At the r2SCAN level, the (100) surface of CsLa(SO4)2 (P21/c) (ending in Cs over 2 O, from the bulk band edges) shows a surface ionization potential (IP) of 5.92 eV.